Calculated properties

Crystal & Symmetry & Functional & Result \\
\hline
Cu2GaAlO4 & C2/m & DFT (r2SCAN) & unit cell volume 166.4 Å³; number of atoms in the cell 16; volume per atom 10.40 Å³ \\
PbBi4Mg2Ti3O15 & P1 & hybrid DFT (HSE06) & unit cell volume 343.2 Å³; number of formula units Z 1 \\
K3NpSn2Se6 & C2/m & r²SCAN+rVV10 & unit cell volume 703.0 Å³; number of formula units Z 2 \\
SrBi2Sc2O7 & R32 & DFT (PBEsol) & unit cell volume (hexagonal axes) 664.9 Å³; number of formula units Z 3 \\